NdBiSbO4I (#139) / DFT-PBEsol / electronic density of states near the Fermi level (within about 0.4 eV) 0.603 states/eV per atom / spin polarisation in the vicinity of the Fermi level 98.22 % / largest atomic spin magnetic moment 2.805 Bohr magnetons / ΔH_mix relative to NdBi2O4I (P4/mmm) and NdSb2O4I (P4/mmm) -14.66 meV per atom
Pt10InSn (C2/m) / TPSS / electronic density of states near the Fermi level (within about 0.4 eV) 0.840 states/eV per atom
Ti-Ta-Al compound TiTaAl2 (#123), point defect Ga_Al, 1 in 16 / DFT-r2SCAN / electronic density of states near the Fermi level (within about 0.4 eV) 0.549 states/eV per atom
Y2Co5Ni5 (Pmmm), Pt substituting for Ni (next to 4 Co and 4 Ni), 1 in 10 / optB88-vdW / electronic density of states near the Fermi level (within about 0.4 eV) 1.277 states/eV per atom / spin polarisation in the vicinity of the Fermi level -54.62 % / total spin magnetic moment of the cell 16.73 Bohr magnetons / largest atomic spin magnetic moment 1.445 Bohr magnetons